First-principles data

crystal  symmetry  case  method  density of states within about 0.2 eV of the Fermi energy [states/eV per atom]
hexagonal MoNiGa  P-62m  cell parameters taken from TaNiGa  AM05  1.268